V2CrLiO7 (C2) by r²SCAN+U => CBM effective mass 2.30 m_e
magnesium formate dihydrate (P21/c) by r²SCAN+rVV10 => CBM effective mass 4.60 m_e
C12H12CuN8 (P-1) by r²SCAN+rVV10 => CBM effective mass 16.00 m_e
CsIrSe2 (P63/mmc) by optB88-vdW => CBM effective mass 0.34 m_e
Ag3BaF6 (Cmmm) by r²SCAN => CBM effective mass 23.00 m_e
AlHgZnKS4 (C2) by r²SCAN+D3(BJ)+SOC => CBM effective mass 0.25 m_e